Computed values

r²SCAN gives the La-Mg-Pd-Ag compound LaMgPdAg [#160] (remark: metallic, and in good metals electrons carry most of the heat) a κe (Wiedemann–Franz, 300 K) of 33 W m⁻¹ K⁻¹, a B/G of 2.63, a longitudinal sound velocity vL of 3.76 km s⁻¹, a speed of sound (transverse waves) of 1.89 km s⁻¹, a mean sound speed of 2.12 km s⁻¹, a θD of 222 K and a minimum lattice thermal conductivity of 0.52 W m⁻¹ K⁻¹.
r²SCAN gives CoGe2 [Fm-3m] (remark: metallic, and in good metals electrons carry most of the heat) a κe (Wiedemann–Franz, 300 K) of 39 W m⁻¹ K⁻¹, a B/G of 3.42, a longitudinal sound velocity vL of 5.02 km s⁻¹, a speed of sound (transverse waves) of 2.30 km s⁻¹, a mean sound speed of 2.60 km s⁻¹, a θD of 316 K and a minimum lattice thermal conductivity of 0.90 W m⁻¹ K⁻¹.
r²SCAN predicts that the Y-Pt-Zn compound Y2Pt2Zn [#71] (remark: metallic, and in good metals electrons carry most of the heat) has a κe (Wiedemann–Franz, 300 K) of 27 W m⁻¹ K⁻¹, a B/G of 2.93, a longitudinal sound velocity vL of 4.10 km s⁻¹, a speed of sound (transverse waves) of 1.99 km s⁻¹, a mean sound speed of 2.23 km s⁻¹, a θD of 243 K and a minimum lattice thermal conductivity of 0.60 W m⁻¹ K⁻¹.
r²SCAN predicts that Mg3PdZn2 [P4/mmm] (remark: metallic, and in good metals electrons carry most of the heat) has a Wiedemann–Franz estimate of the electron thermal conductivity in PBEsol at 300 K of 92 W m⁻¹ K⁻¹, a B/G of 2.01, a longitudinal sound velocity vL of 4.76 km s⁻¹, a speed of sound (transverse waves) of 2.60 km s⁻¹, a mean sound speed of 2.90 km s⁻¹, a θD of 338 K and a minimum lattice thermal conductivity of 0.85 W m⁻¹ K⁻¹.
r²SCAN predicts that the praseodymium cobalt boride PrCo2B2 [#139] (remark: metallic, and in good metals electrons carry most of the heat) has a κe (Wiedemann–Franz, 300 K) of 40 W m⁻¹ K⁻¹, a B/G of 1.55, a longitudinal sound velocity vL of 6.18 km s⁻¹, a speed of sound (transverse waves) of 3.64 km s⁻¹, a mean sound speed of 4.03 km s⁻¹, a θD of 513 K and a minimum lattice thermal conductivity of 1.4 W m⁻¹ K⁻¹.